Computed values

RbLa2Cl8 (Cmmm) by r2SCAN+rVV10 -> shortest Cl–Cl bond length 2.63 Å, nearest-neighbour bond length d(La–Cl) 2.78 Å, nearest-neighbour bond length d(Rb–Cl) 3.47 Å
V5Mo (P-3m1) by r²SCAN -> shortest V–V bond length 2.58 Å, nearest-neighbour bond length d(V–Mo) 2.59 Å